DFT results

With Boltzmann equation in r2SCAN, we obtain for rhombohedral ZnGaPS (space group R3m) a share of the lattice thermal conductivity that is tunnelling between modes at 300 K by the Boltzmann equation in r2SCAN of 0.32 %, a ratio of the best direction's lattice thermal conductivity to the worst's at 300 K by the Boltzmann equation in r2SCAN of 1.09, a lattice thermal conductivity in its worst direction at 300 K by the Boltzmann equation in r2SCAN of 30.34 W/(m K), a mean width of the phonons, as a share of their frequency, at 300 K by the Boltzmann equation in r2SCAN of 1.22 % and a mean lattice thermal conductivity in r2SCAN at 300 K of 31.2 W/(m K).